Simulation summary

DFT-LDA gives cinnabar-type HgO a cell volume V (Z = 3) of 85.79 Å³.

HSEsol gives tetragonal In$_{16}$PbGe$_7$Te$_{32}$ (I$\bar{4}$, #82) a cell volume V of 3967 Å³ and a number of formula units Z of 2.

r2SCAN+U gives orthorhombic Ti$_4$BaO$_9$ (Pmmn, #59) a cell volume V (28 atoms) of 350.3 Å³.

SevenNet-l3i5 (machine-learned potential) predicts that Au has a cell volume V of 72.52 Å³ and a number of atoms in the cell of 4.

PET-OMat-S (machine-learned potential) gives tetragonal Rh$_2$MnZr (P4/mmm, #123) a cell volume V of 63.77 Å³ and a number of atoms in the cell of 4.

DFT (r2SCAN) gives tetragonal Bi$_{12}$Mg$_{36}$N$_{11}$ (P4/mmm, #123) a cell volume V of 1032 Å³ and a number of atoms in the cell of 59.

r2SCAN+U gives Ti3WO8 (Pm) a cell volume V of 259.4 Å³ and a number of formula units Z of 2.

hybrid DFT (HSE06) predicts that cubic NbScCaRaO$_6$ (F$\bar{4}$3m, #216) has a cell volume V (40 atoms) of 544.3 Å³.

DFT (r2SCAN) gives AgLi3N4O12 (R32) a cell volume V (hexagonal axes, 60 atoms) of 627.0 Å³.

DFT (PBEsol) predicts that rhombohedral InCdPSe (R3m, #160) has a cell volume V (hexagonal axes, Z = 3) of 319.8 Å³.

r2SCAN+rVV10 gives Zn3Te2O (Cmc21) a cell volume V (Z = 4) of 507.1 Å³.

EAM (force field) gives monoclinic CuAg$_3$Co$_2$ (P2/m, #10) a cell volume V of 86.87 Å³ and a number of formula units Z of 1.

DFT (r2SCAN) gives Ba3SiTe5 (P4/ncc) a cell volume V of 1366 Å³, a number of atoms in the cell of 36 and a volume per atom of 37.95 Å³.

Stillinger-Weber (force field) predicts that SSe2TeZn4 (Pm) has a cell volume V of 188.6 Å³, a number of formula units Z of 1 and a volume per atom of 23.58 Å³.

GFN1-xTB (tight binding) predicts that monoclinic Al$_2$Ga$_5$In$_3$P$_6$As$_4$ (C2, #5) has a cell volume V of 930.6 Å³ and a number of formula units Z of 2.

DFT (r2SCAN) gives orthorhombic AuPtLa (Pnma, #62) a cell volume V (Z = 4) of 271.0 Å³.

BEEF-vdW gives Ba2Ag2Cu2Se3S (Cm) a cell volume V of 499.2 Å³ and a number of formula units Z of 2.

r2SCAN+rVV10 gives C18H12Br2 (P21/c) a cell volume V (Z = 2) of 677.8 Å³.

DFT (PBEsol) predicts that Pb2ZrTiO6 (Pmm2) has a cell volume V (10 atoms) of 135.4 Å³.

DFT (r2SCAN) predicts that Ca2Si (Fm-3m) has a cell volume V of 367.1 Å³ and a number of formula units Z of 4.

r2SCAN+rVV10 predicts that Sm(HSeO3)(SeO3)·2H2O (P212121) has a cell volume V of 754.6 Å³ and a number of atoms in the cell of 64.

DFT (PBEsol) gives cubic Fe$_5$Hf (F$\bar{4}$3m, #216) a cell volume V (24 atoms) of 300.3 Å³.

DFT (PBE) gives tetragonal PbMgY (I4/mmm, #139) a cell volume V (12 atoms) of 320.9 Å³ and a volume per atom of 26.74 Å³.

DFT (r2SCAN) predicts that trigonal Ga$_5$Co$_6$Cr (P$\bar{3}$m1, #164) has a cell volume V (Z = 1) of 139.6 Å³.